Computed values

r²SCAN predicts that K2NaZnF6 in I4/m, #87 (remark: doubtful) has a volume of the unit cell (Z = 2) of 281.1 Å³ and a volume per atom of 14.05 Å³.

r²SCAN gives Y2Nb3Si4 in P21/c, #14 a conventional cell volume (18 atoms) of 324.5 Å³ and a volume per atom of 18.03 Å³.

LDA gives Ga3PAsSb in Cmc21, #36 a conventional cell volume of 552.6 Å³, a number of atoms in the cell of 24 and a volume per atom of 23.03 Å³.

LAK predicts that wurtzite-stannite copper cadmium germanium sulfide in Pmn21, #31 has a unit cell volume (16 atoms) of 333.6 Å³ and a volume per atom of 20.85 Å³.

r²SCAN+D4 gives Mg2InAlO5 in P63/mmc, #194 a conventional cell volume of 202.3 Å³ and a number of formula units Z of 2.

HSEsol predicts that L21 Ni2TiGa has a volume of the unit cell (16 atoms) of 193.1 Å³.

HISS+SOC gives Cd2Si2PSb2As in C2, #5 a unit-cell volume of 412.9 Å³ and a number of atoms in the cell of 16.

BEEF-vdW gives Li4RhO4 in I4/m a volume of the unit cell (Z = 2) of 193.0 Å³.